When C2CaFeIr (Cm, no. 8) is calculated with DFT (r2SCAN), the principal EFG component V_zz at the Ca site is -3.02 ×10²¹ V/m², the quadrupole asymmetry parameter for calcium is 0.16, the magnitude of C_Q(Ca) is 2.98 MHz, the highest-frequency Ca NQR line is 0.637 MHz and the principal EFG component V_zz at the Fe site is -3.73 ×10²¹ V/m².
When Ge2HfMn2 (I4/mmm, no. 139) is calculated with DFT (r2SCAN), the principal EFG component V_zz at the Hf site is -5.88 ×10²¹ V/m², the quadrupole asymmetry parameter for hafnium is 0.00, the magnitude of C_Q(Hf) is 479 MHz, the highest-frequency Hf NQR line is 103 MHz, the principal EFG component V_zz at the Mn site is 3.44 ×10²¹ V/m² and the quadrupole asymmetry parameter for manganese is 0.00.
When As4Hf2NiPd3Ti (Pm, no. 6) is calculated with DFT (r2SCAN), the principal EFG component V_zz at the Ti site is -1.30 ×10²¹ V/m², the quadrupole asymmetry parameter for titanium is 0.45, the magnitude of C_Q(Ti) is 7.75 MHz, the highest-frequency Ti NQR line is 1.62 MHz, the principal EFG component V_zz at the Ni site is 3.58 ×10²¹ V/m² and the quadrupole asymmetry parameter for nickel is 0.26.
We ran DFT (r2SCAN) on Ag2IrLa8 (C2/m, no. 12) and found that its principal EFG component V_zz at the Ag site is 8.86 ×10²¹ V/m² and its quadrupole asymmetry parameter for silver is 0.47.